Calculated properties

* Y7AsP5 (space group Cmcm, no. 63): DFT (r2SCAN) first-neighbor distance r(Y–P) 2.70 Å, first-neighbor distance r(Y–As) 2.89 Å